First-principles data

* MnFe₂(001) slab (space group I4/mmm): DFT (r2SCAN) surface formation energy 2.15 J/m^2
* CoFeS4 (space group P2/m): DFT (r2SCAN) elastic constant C11 280 GPa, elastic constant C12 82.2 GPa, elastic constant C13 45.5 GPa, elastic constant C22 248 GPa, elastic constant C23 50.5 GPa, elastic constant C33 327 GPa